First-principles data

| crystal | space group | method | result |
|---|---|---|---|
| Sr₂RhAg | P2₁/m | r2SCAN | states at the Fermi level per eV per atom of its element (Sr 4d) 0.23; states at the Fermi level per eV per atom of its element (Rh 4d) 0.40; states at the Fermi level per eV per atom of its element (Ag 4d) 0.027 |
| K4Np3VS8 | R-3m | r2SCAN+rVV10 | states at the Fermi level per eV per atom of its element (Np 6d) 0.071; states at the Fermi level per eV per atom of its element (Np 5f) 0.75; states at the Fermi level per eV per atom of its element (V 3d) 0.20; states at the Fermi level per eV per atom of its element (S 3p) 0.061 |
| CaMnGa₄ | Pmma | r2SCAN | states at the Fermi level per eV per atom of its element (Ca 3d) 0.25; states at the Fermi level per eV per atom of its element (Mn 3d) 0.91; states at the Fermi level per eV per atom of its element (Ga 4s) 0.047; states at the Fermi level per eV per atom of its element (Ga 4p) 0.25 |
| Ta₂MoB₂ | P4/mbm | r2SCAN | states at the Fermi level per eV per atom of its element (Ta 5d) 0.21; states at the Fermi level per eV per atom of its element (Mo 4d) 0.44; states at the Fermi level per eV per atom of its element (B 2p) 0.069 |